First-principles data

We ran r²SCAN on Sc₃Ir₄In in R3̄m, rhombohedral and found that its LSPR quality factor −ε′/ε″ (λ = 633 nm) is 0.33, its solar absorptivity of the opaque material is 40 %, its fraction of daylight transmitted by a 10-nm-thick film is 35 %, its hyperbolic bandwidth is 0.00 eV and its average imaginary part of the interband relative permittivity (800–2500 nm) is 67. When Sn4Te3S in R-3m is calculated with r2SCAN+rVV10, the LSPR quality factor −ε′/ε″ (λ = 633 nm) is 0.10, the solar absorptivity of the opaque material is 34 %, the fraction of daylight transmitted by a 10-nm-thick film is 9 %, the hyperbolic bandwidth is 0.00 eV and the average imaginary part of the interband relative permittivity (800–2500 nm) is 37. We ran r2SCAN+rVV10 on LaSbOTe₂ in P4/nmm, tetragonal and found that its LSPR quality factor −ε′/ε″ (λ = 633 nm) is 0.15, its solar absorptivity of the opaque material is 46 %, its hyperbolic bandwidth is 0.65 eV and its average imaginary part of the interband relative permittivity (800–2500 nm) is 45.